DFT results

Calculations on Fe₃MnZr₂ (P6₃/mmc) with r²SCAN yield an imaginary part of the dielectric constant due to interband transitions at 0.5 eV of 52, an imaginary part of the dielectric constant due to interband transitions at 0.75 eV of 60, an imaginary part of the dielectric constant due to interband transitions at 1 eV of 36, an imaginary part of the dielectric constant due to interband transitions at 1.25 eV of 34, an imaginary part of the dielectric constant due to interband transitions at 1.5 eV of 34 and an imaginary part of the dielectric constant due to interband transitions at 2 eV of 28.